First-principles data

compound & symmetry & method & remark & magnetic moment per formula unit [μB] \\
\hline
Sc3Hf3MnTeSe & P-6 & HSEsol & another spin order may be lower & 2.47 \\